Q: What does DFT (r2SCAN) give for the (001) surface of tetragonal Y5Rh4Ir (#123) (outermost layer Y, subsurface Ir)?
A: The work function is 3.55 eV.